spinel ZnGa₂O₄, +3% uniaxial strain along [110] / BEEF-vdW / volume: 11.0 Å³ per atom
C₁₆H₄F₆P₂Se₂ (space group P1̄, no. 2), at 6 GPa / r2SCAN+D3(BJ) (remark: doubtful: the cell isn't fully relaxed) / volume: 10.3 Å³ per atom
TaNbRhAu (space group P4mm, no. 99) / r²SCAN / volume: 16.8 Å³ per atom
NiCu3 (space group I4/mmm) / r2SCAN+rVV10 / volume: 11.0 Å³ per atom
Sr₆IrPt (space group Amm2, no. 38) / r2SCAN+rVV10 / volume: 36.6 Å³ per atom
MgZrIrTl (space group F4̄3m, no. 216) / r²SCAN / volume: 18.3 Å³ per atom
CsRbPdSi2 (space group P3m1) / HSE06 / volume: 43.8 Å³ per atom
FeNi₆Pt (space group P4/mmm, no. 123) / r²SCAN / volume: 11.4 Å³ per atom